First-principles data

According to r2SCAN+U, Ca₂FeTaO₆ (No. 11) has an electron effective mass at 4° from the a axis of 2.3 m_e and an electron effective mass along a direction 4° from the reciprocal axis c* of 15 m_e. At the r2SCAN+rVV10 level, PaSnSe₃ (No. 11) shows a conduction-band effective mass along b of 0.30 m_e, a conduction-band effective mass along the bc-plane normal of 0.73 m_e and an electron effective mass along [001] of 4.3 m_e. According to r2SCAN meta-GGA, Y₃AsS₆ (No. 36) has an electron effective mass along [100] of 1.1 m_e, an electron effective mass along [001] of 2.4 m_e and a conduction-band effective mass along b of 3.1 m_e. At the r2SCAN meta-GGA level, AmB₄O₈ (No. 15) shows an electron mass 3° off the c-axis of 8.9 m_e and a conduction-band effective mass along b of 13 m_e. At the r2SCAN+rVV10 level, CsTlGeS₃ (No. 2) shows a conduction-band effective mass 14° off the ac-plane normal of 0.76 m_e, an electron effective mass at 16° from the a axis of 1.3 m_e and an electron effective mass along a direction 11° from the reciprocal axis c* of 2.0 m_e. According to r2SCAN meta-GGA, rubidium monofluorophosphate (No. 62) has an electron effective mass along [100] of 0.45 m_e, a conduction-band effective mass along b of 0.51 m_e and an electron effective mass along [001] of 0.52 m_e. At the r2SCAN meta-GGA level, K₂LiCuH₄ (No. 70) shows an electron effective mass along [100] of 0.34 m_e, a conduction-band effective mass along b of 0.61 m_e and an electron effective mass along [001] of 0.65 m_e. At the r2SCAN+rVV10 level, K₂NaIrCl₆ (No. 87) shows a me* (∥ ab) of 1.4 m_e and an electron effective mass along [001] of 0.78 m_e. At the r2SCAN+rVV10 level, Rb₂KAlAs₂ (No. 72) shows an electron effective mass along [100] of 0.17 m_e, a conduction-band effective mass along b of 0.21 m_e and an electron effective mass along [001] of 0.21 m_e. At the r2SCAN meta-GGA level, LaEuZr2O7 (Imma) shows a conduction-band effective mass along b of 12 m_e and an electron effective mass along [100] of 46 m_e. According to r2SCAN+rVV10, K₅Te₃ (No. 87) has an electron effective mass along [001] of 0.079 m_e. According to r2SCAN+rVV10, C₂₀H₁₅ClN₂O (No. 2) has a me* at 3° from [101̄] of 2.0 m_e, a conduction-band effective mass at 13° to the b direction of 13 m_e and a me* at 17° from [11̄1] of 41 m_e. At the r2SCAN+rVV10 level, C₁₄H₁₀Br₂CuN₄ (No. 14) shows a me* at 11° from [101] of 27 m_e and a conduction-band effective mass along b of 34 m_e. At the r2SCAN meta-GGA level, K₂OsCdH₆ (No. 164) shows a me* (∥ ab) of 1.0 m_e and an electron effective mass along [001] of 0.77 m_e. According to r2SCAN+rVV10, C₁₀H₉ClN₄S (No. 2) has a me* at 15° from [110] of 2.9 m_e, a me* at 14° from [11̄0] of 15 m_e and an electron mass 3° off the c-axis of 31 m_e. According to r2SCAN+rVV10, Cs₈CmO₆ (No. 2) has a me* at 21° from [11̄1̄] of 4.4 m_e, a me* at 15° from [101] of 13 m_e and a conduction-band effective mass 8° off the ac-plane normal of 14 m_e.